AgMgGaF₆ [P-31c], at 300 K by r2SCAN meta-GGA -> frequency below which phonons contribute 50% of κL in 100 nm grains 55 cm^-1, frequency below which phonons contribute 90% of κL in 100 nm grains 251 cm^-1